Computed values

Task: estimate the PET-MAD-S 1.6 (machine-learned potential) result for Ba4SrPbCa2Se6S2 (space group P1).
Answer: formation energy -2.2 eV/atom

Task: estimate the DFT-r2SCAN result for BaAg3Ga (space group I4mm).
Answer: formation energy -0.2 eV/atom

Task: estimate the DFT-r2SCAN result for LaPd4Ag2 (space group I4/mmm).
Answer: formation energy -0.5 eV/atom

Task: estimate the r²SCAN+U result for Cr2TiV2O10 (space group P4_2nm).
Answer: formation energy -2.5 eV/atom